{"compound": "MgV2O4", "space_group": "P1", "method": "r²SCAN+U", "magnetic moment [μB/formula unit]": 1.3}
{"compound": "orthorhombic Al4CuPtEu2", "space_group": "Amm2", "method": "PBEsol+U+SOC", "remark": "another spin order may be lower", "magnetic moment [μB/formula unit]": 14.39}
{"compound": "hexagonal Ti8Zr", "space_group": "P6/mmm", "method": "DFT (r2SCAN)", "magnetic moment [μB/formula unit]": 0.00}
{"compound": "orthorhombic iron(III) tantalate", "space_group": "Cmmm", "method": "DFT (LDA)", "remark": "not the ground state", "magnetic moment [μB/formula unit]": 4.77}
{"compound": "orthorhombic LaO3", "space_group": "Cmcm", "method": "r²SCAN+rVV10", "magnetic moment [μB/formula unit]": 0.00}
{"compound": "cubic Cu3S2", "space_group": "Pn-3m", "method": "DFT (r2SCAN)", "magnetic moment [μB/formula unit]": 0.00}
{"compound": "Ni5Al", "space_group": "P-62m", "method": "r²SCAN+rVV10", "magnetic moment [μB/formula unit]": 2.06}
{"compound": "trigonal ZnSbAsO6", "space_group": "P312", "method": "hybrid DFT (HSE06)", "magnetic moment [μB/formula unit]": 0.00}
{"compound": "monoclinic Ga4CdSb4S", "space_group": "Cm", "method": "HSE06+D3", "magnetic moment [μB/formula unit]": 0.00}
{"compound": "rocksalt manganese(II) sulfide", "method": "revPBE", "remark": "not the ground state", "magnetic moment [μB/formula unit]": 4.55}
{"compound": "CaFeO(AsO4)", "space_group": "C2/c", "method": "r²SCAN+U", "magnetic moment [μB/formula unit]": 0.00}
{"compound": "monoclinic RhZnLa2O6", "space_group": "P21/c", "method": "hybrid DFT (HSE06)", "magnetic moment [μB/formula unit]": 1.0}
{"compound": "triclinic Zn4FeO5", "space_group": "P1", "method": "PBE+U", "remark": "another spin order may be lower", "magnetic moment [μB/formula unit]": 4.0}
{"compound": "tetragonal molybdenum dioxide", "method": "WC", "magnetic moment [μB/formula unit]": 1.90}
{"compound": "Lu2Mn3Fe", "space_group": "Ama2", "method": "DFT (r2SCAN)", "magnetic moment [μB/formula unit]": 0.00}
{"compound": "Pb7GeTe8", "space_group": "Fm-3m", "method": "r²SCAN+rVV10", "magnetic moment [μB/formula unit]": 0.00}